Calculated properties

Compound; Symmetry; Functional; Result
CuAu-ordered InGaSb2; P-4m2; WC; "volume of the unit cell 128.5 Å³; number of atoms in the cell 4; volume per atom 32.13 Å³"
In5SbPAs3; P1; GFN1-xTB (tight binding); "volume of the unit cell 288.6 Å³; number of atoms in the cell 10"
LuGa2AlO6; R3; MACE-MPA-0 (machine-learned potential); volume of the unit cell (hexagonal axes, Z = 3) 312.5 Å³
TiMo2SiC4; P3m1; HSEsol; "volume of the unit cell 95.13 Å³; number of formula units Z 1"
EuCd2P2; P-3m1; vdW-DF2; "volume of the unit cell 128.6 Å³; number of formula units Z 1"
HfSnMo2O10; P-1; DFT-HSE06; "volume of the unit cell 236.6 Å³; number of formula units Z 1"
CaB2Se4; Cccm; r2SCAN+rVV10; volume of the unit cell (Z = 4) 579.0 Å³
YAgSSe; P21; MACE-MPA-0 (machine-learned potential); volume of the unit cell (Z = 2) 187.6 Å³
PbSnSTe; Pmmn; DFT-PBE; volume of the unit cell (8 atoms) 238.8 Å³
Sc2Hf2Zr; Cmcm; DFT-r2SCAN; volume of the unit cell (Z = 4) 470.6 Å³
ZrSiS; P4/nmm; PW91; volume of the unit cell (6 atoms) 103.1 Å³
vanadium; Pm-3n; DFT-r2SCAN; volume of the unit cell (8 atoms) 108.0 Å³
SrSnSeO6; P312; r2SCAN+D3(BJ); volume of the unit cell (9 atoms) 121.9 Å³
MoAu5; P-62m; EAM (force field); "volume of the unit cell (Z = 1) 103.0 Å³; volume per atom 17.17 Å³"
Ti3Nb2C4; C2/m; PET-OMat-S (machine-learned potential); "volume of the unit cell 211.4 Å³; number of formula units Z 2"
HFeOSe; Pm; DFT-r2SCAN; volume of the unit cell (8 atoms) 111.1 Å³
Sc5Pt2; Ibam; DFT-r2SCAN; volume of the unit cell (28 atoms) 574.0 Å³
sodium ferrate; Cmcm; r2SCAN+U+rVV10; volume of the unit cell (Z = 4) 367.1 Å³
Ca2ScPt7P3; I-4m2; SevenNet-l3i5 (machine-learned potential); volume of the unit cell (26 atoms) 453.8 Å³
BaAg2AlSe4; I-42m; DFT-r2SCAN; "volume of the unit cell 416.8 Å³; number of formula units Z 2"
Y2CuO4; I4/mmm; DFT-PBEsol; "volume of the unit cell (Z = 2) 169.1 Å³; volume per atom 12.08 Å³"
Cd4SSe3; Cm; MACE-MPA-0 (machine-learned potential); "volume of the unit cell 467.8 Å³; number of atoms in the cell 16"
Hf2ZrS5Se; P3m1; PBE+D3(BJ); "volume of the unit cell 198.8 Å³; number of formula units Z 1"
ErZrCo2; P4/mmm; DFT-HSE06; volume of the unit cell (4 atoms) 72.40 Å³
Fe6Ge5; C2/m; DFT-r2SCAN; "volume of the unit cell 579.5 Å³; number of formula units Z 4"
Ca2Au4ZnGaIn2; C222; DFT-PBEsol; "volume of the unit cell 428.7 Å³; number of atoms in the cell 20"
Y4As3Sb; Cmmm; DFT (LDA); "volume of the unit cell 389.6 Å³; number of atoms in the cell 16; volume per atom 24.35 Å³"
NbZr3Si4; Pmmm; DFT-r2SCAN; "volume of the unit cell 143.2 Å³; number of atoms in the cell 8; volume per atom 17.90 Å³"
Cd2OSe; I-42d; PET-OMat-S (machine-learned potential); volume of the unit cell (Z = 4) 360.0 Å³
chromic sulfate; R-3; B3LYP; "volume of the unit cell (hexagonal axes) 1316 Å³; number of atoms in the cell 102"
SrCdSi; P-6m2; PBE+D3(BJ); "volume of the unit cell 78.73 Å³; number of atoms in the cell 3; volume per atom 26.24 Å³"
Cs2Rb2KCuAs2; R-3m; DFT-r2SCAN; volume of the unit cell (hexagonal axes, Z = 3) 863.2 Å³